Calculated properties

Calculations on Ti4CuAg (P4/mmm, no. 123) with HSE06 hybrid DFT yield a density of states N(E) averaged over approximately E_F ± 0.2 eV of 0.384 states/eV per atom.
With optB88-vdW, we obtain for AgHfNbC (P2/m) a density of states N(E) averaged over approximately E_F ± 0.2 eV of 0.344 states/eV per atom.
Calculations on Y2TaNbSn2 (P-4m2, no. 115) (applied [110]–[001] shear of +4.5%) with MVS yield a density of states N(E) averaged over approximately E_F ± 0.2 eV of 0.926 states/eV per atom.
Calculations on the (110) surface of Ti2Ag3 (P4/nmm) (9.4 Å film) with DFT (PBEsol) yield a density of states N(E) averaged over approximately E_F ± 0.2 eV of 0.799 states/eV per atom, a spin polarization P close to the Fermi level of 12.38 % and a maximum spin magnetic moment on a single atom of 0.800 μB.
Calculations on Pd7Sn3 (C2/m, no. 12) with HSE03 yield a density of states N(E) averaged over approximately E_F ± 0.2 eV of 0.346 states/eV per atom.
With SOGGA, we obtain for ZrRu3C (Pm-3m, no. 221) a density of states N(E) averaged over approximately E_F ± 0.2 eV of 0.286 states/eV per atom.
Calculations on Zr4SnC2Sb (P-6m2) (at 9 GPa) with DFT (PBEsol) yield a density of states N(E) averaged over approximately E_F ± 0.2 eV of 0.425 states/eV per atom.
With LDA+SOC, we obtain for Rb2AgBr3Cl (Amm2, no. 38) a density of states N(E) averaged over approximately E_F ± 0.2 eV of 0.478 states/eV per atom.
Calculations on ZnY2 (P4/mmm, no. 123) with HSEsol+SOC yield a density of states N(E) averaged over approximately E_F ± 0.2 eV of 0.908 states/eV per atom.
Calculations on PbSn2ZnTe4 (P4mm, no. 99) (under 8 GPa) with HSE06 hybrid DFT yield a density of states N(E) averaged over approximately E_F ± 0.2 eV of 0.131 states/eV per atom.
With DFT (PBEsol), we obtain for W2RuNi (Pmm2, no. 25) (remark: doubtful: the average over energy may be far from the value at the Fermi level itself, and can even change the other way) a density of states N(E) averaged over approximately E_F ± 0.2 eV of 0.894 states/eV per atom.
With r2SCAN meta-GGA, we obtain for ScGa (Pnma, no. 62) a density of states N(E) averaged over approximately E_F ± 0.2 eV of 0.712 states/eV per atom, a G_VRH of 56.00 GPa, an E_Hill of 137.7 GPa, an isotropic Poisson ratio (VRH) of 0.229, a longitudinal wave speed c_L in a polycrystal of 5.763 km s⁻¹ and a shear sound speed (polycrystalline) of 3.415 km s⁻¹.